Calculated properties

Crystal; Space group; Functional; Remark; Result
tetragonal YBiS; P4/nmm, no. 129; r2SCAN; -; "unit cell volume 153.6 Å³; number of atoms in the cell 6"
orthorhombic Ba2PbF6; Immm, no. 71; r2SCAN; -; cell volume V (Z = 2) 340.8 Å³
trigonal Ta4Nb2W3; P-3m1, no. 164; r2SCAN; -; "volume of the conventional unit cell 154.4 Å³; number of formula units Z 1"
rhombohedral ZrSn3S7Se; R3m, no. 160; PBEsol; -; "cell volume V (hexagonal axes, Z = 3) 847.7 Å³; volume per atom 23.55 Å³"
tetragonal Cr2SbO6; P4_2/mnm, no. 136; r2SCAN+U; -; "volume of the unit cell 185.8 Å³; number of formula units Z 2; volume per atom 10.32 Å³"
GeF4; C2/c; PET-OMAD-S+D3(BJ) (machine-learned potential); -; unit cell volume (20 atoms) 300.1 Å³
cubic MoOs2Al; Fm-3m, no. 225; LDA; -; cell volume V (16 atoms) 222.5 Å³
monoclinic Mg2SeS5; C2/c, no. 15; r2SCAN; -; "unit cell volume 660.5 Å³; number of formula units Z 4; volume per atom 20.64 Å³"
cubic Cr3Sn; Pm-3n, no. 223; BEEF-vdW; -; volume of the conventional unit cell (Z = 2) 110.4 Å³
cubic Mo3Au; Pm-3n, no. 223; r2SCAN; -; "volume of the unit cell 126.9 Å³; number of formula units Z 2; volume per atom 15.87 Å³"
cubic yttrium hexaboride (YB6); Pm-3m, no. 221; AM05; -; volume of the conventional unit cell (Z = 1) 67.77 Å³
PtRhCu6; P-6m2; PBEsol; -; "volume of the unit cell 97.30 Å³; number of formula units Z 1"
NaSnNbBiO6; F-43m; r2SCAN; -; conventional cell volume (Z = 4) 572.6 Å³
NdGa3(BO3)4; R32; r2SCAN; -; unit-cell volume (hexagonal axes, 60 atoms) 589.2 Å³
monoclinic Sc4V2Zn3C3; C2/c, no. 15; r2SCAN; -; "conventional cell volume 709.9 Å³; number of atoms in the cell 48"
cubic ZrCd2Al; Fm-3m, no. 225; SevenNet-l3i5 (machine-learned potential); -; "cell volume 328.4 Å³; number of atoms in the cell 16"
tetragonal SrMnZnP; P4/nmm, no. 129; HSE06; doubtful; unit-cell volume (8 atoms) 191.5 Å³
wurtzite cadmium selenide; P6_3mc, no. 186; WC; -; "unit cell volume 113.6 Å³; number of atoms in the cell 4; volume per atom 28.41 Å³"
orthorhombic ordered Zr0.5Ti0.5Si; Pmn2_1, no. 31; PBEsol; -; "conventional cell volume (8 atoms) 127.4 Å³; volume per atom 15.93 Å³"
tetragonal CuAlP4; P4_3, no. 78; r2SCAN; -; "cell volume 454.3 Å³; number of atoms in the cell 24; volume per atom 18.93 Å³"
orthorhombic GaNbBr8; Pmmn, no. 59; r2SCAN+rVV10; -; "volume of the conventional unit cell 636.0 Å³; number of atoms in the cell 20"
OsPtSi; Pnma; r2SCAN; -; cell volume (Z = 4) 181.2 Å³
monoclinic NiGa2ZrN4; Cm, no. 8; r2SCAN; -; "cell volume 556.8 Å³; number of atoms in the cell 48"
C8H12MnN10O2; Cc; r2SCAN+rVV10; -; "conventional cell volume 1279 Å³; number of atoms in the cell 132; volume per atom 9.690 Å³"